First-principles data

* La₃Cu₄Zn₄ (Immm): r2SCAN orbital-resolved DOS at EF for La 5d (eV⁻¹ per La atom) 1.07, orbital-resolved DOS at EF for La 4f (eV⁻¹ per La atom) 0.12, orbital-resolved DOS at EF for Cu 3d (eV⁻¹ per Cu atom) 0.069, orbital-resolved DOS at EF for Zn 3d (eV⁻¹ per Zn atom) 0.009
* MgPd₄PtAs (P4/mmm): r2SCAN orbital-resolved DOS at EF for Pd 4d (eV⁻¹ per Pd atom) 0.18, orbital-resolved DOS at EF for Pt 5d (eV⁻¹ per Pt atom) 0.18, orbital-resolved DOS at EF for As 4s (eV⁻¹ per As atom) 0.046, orbital-resolved DOS at EF for As 4p (eV⁻¹ per As atom) 0.31
* NiRhZnSn (F4̄3m): r2SCAN orbital-resolved DOS at EF for Ni 3d (eV⁻¹ per Ni atom) 0.80, orbital-resolved DOS at EF for Rh 4d (eV⁻¹ per Rh atom) 0.79, orbital-resolved DOS at EF for Zn 3d (eV⁻¹ per Zn atom) 0.010, orbital-resolved DOS at EF for Sn 5s (eV⁻¹ per Sn atom) 0.052, orbital-resolved DOS at EF for Sn 5p (eV⁻¹ per Sn atom) 0.45
* BaSr4Ga2 (Cmmm): r2SCAN orbital-resolved DOS at EF for Ba 5d (eV⁻¹ per Ba atom) 0.82, orbital-resolved DOS at EF for Sr 4d (eV⁻¹ per Sr atom) 0.62, orbital-resolved DOS at EF for Ga 4s (eV⁻¹ per Ga atom) 0.024, orbital-resolved DOS at EF for Ga 4p (eV⁻¹ per Ga atom) 0.57
* ScTi₂B₆ (P6/mmm): r2SCAN orbital-resolved DOS at EF for Sc 3d (eV⁻¹ per Sc atom) 0.35, orbital-resolved DOS at EF for Ti 3d (eV⁻¹ per Ti atom) 0.50, orbital-resolved DOS at EF for B 2p (eV⁻¹ per B atom) 0.061
* Ba₄IrSn (C2/c): r2SCAN orbital-resolved DOS at EF for Ba 5d (eV⁻¹ per Ba atom) 0.37, orbital-resolved DOS at EF for Ir 5d (eV⁻¹ per Ir atom) 0.16, orbital-resolved DOS at EF for Sn 5s (eV⁻¹ per Sn atom) 0.013, orbital-resolved DOS at EF for Sn 5p (eV⁻¹ per Sn atom) 0.28
* CaTi₂Al₂₀ (Fd3̄m): r2SCAN orbital-resolved DOS at EF for Ca 3d (eV⁻¹ per Ca atom) 0.17, orbital-resolved DOS at EF for Ti 3d (eV⁻¹ per Ti atom) 0.56, orbital-resolved DOS at EF for Al 3p (eV⁻¹ per Al atom) 0.20
* La21Fe8Sn7C12 (Fm-3m): r2SCAN orbital-resolved DOS at EF for La 5d (eV⁻¹ per La atom) 0.34, orbital-resolved DOS at EF for La 4f (eV⁻¹ per La atom) 0.048, orbital-resolved DOS at EF for Fe 3d (eV⁻¹ per Fe atom) 0.58, orbital-resolved DOS at EF for Sn 5s (eV⁻¹ per Sn atom) 0.005, orbital-resolved DOS at EF for Sn 5p (eV⁻¹ per Sn atom) 0.25, orbital-resolved DOS at EF for C 2p (eV⁻¹ per C atom) 0.12
* LuIrGe (Pnma): r2SCAN orbital-resolved DOS at EF for Lu 5d (eV⁻¹ per Lu atom) 0.31, orbital-resolved DOS at EF for Lu 4f (eV⁻¹ per Lu atom) 0.002, orbital-resolved DOS at EF for Ir 5d (eV⁻¹ per Ir atom) 0.27, orbital-resolved DOS at EF for Ge 4s (eV⁻¹ per Ge atom) 0.022, orbital-resolved DOS at EF for Ge 4p (eV⁻¹ per Ge atom) 0.17
* Ti₂VIr (P4/mmm): r2SCAN orbital-resolved DOS at EF for Ti 3d (eV⁻¹ per Ti atom) 0.71, orbital-resolved DOS at EF for V 3d (eV⁻¹ per V atom) 0.78, orbital-resolved DOS at EF for Ir 5d (eV⁻¹ per Ir atom) 0.22
* Tb₅Au₂Sb (I4/mcm): r2SCAN orbital-resolved DOS at EF for Tb 5d (eV⁻¹ per Tb atom) 0.90, orbital-resolved DOS at EF for Au 5d (eV⁻¹ per Au atom) 0.080, orbital-resolved DOS at EF for Sb 5s (eV⁻¹ per Sb atom) 0.019, orbital-resolved DOS at EF for Sb 5p (eV⁻¹ per Sb atom) 0.16
* BaLaMg₄Pt₂ (Amm2): r2SCAN orbital-resolved DOS at EF for Ba 5d (eV⁻¹ per Ba atom) 0.85, orbital-resolved DOS at EF for La 5d (eV⁻¹ per La atom) 1.18, orbital-resolved DOS at EF for La 4f (eV⁻¹ per La atom) 0.15, orbital-resolved DOS at EF for Pt 5d (eV⁻¹ per Pt atom) 0.15